Computed values

crystal & symmetry & theory & remark & result \\
\hline
Nb3C2 & No. 12 & r2SCAN meta-GGA & - & electron-phonon coupling constant λ 0.519; electronic MFP λe (T = 300 K) 3.989 nm \\
A15 V3Co & - & r2SCAN meta-GGA & - & electron-phonon coupling constant λ 0.258; electronic MFP λe (T = 300 K) 6.570 nm \\
HfTi2Cu2NiAl3 & No. 38 & r2SCAN meta-GGA & - & electron-phonon coupling constant λ 0.224; electronic MFP λe (T = 300 K) 5.864 nm \\
Ti4AuSnC2 & No. 187 & r2SCAN meta-GGA & doubtful & electron-phonon coupling constant λ 1.070 \\
Sc3TiIr4 & P4/mmm & r2SCAN meta-GGA & doubtful & electron-phonon coupling constant λ 0.271 \\
AuZnIn & F-43m & DFT (PBEsol) & doubtful: two programs disagree under PBEsol & electron-phonon coupling constant λ 0.502 \\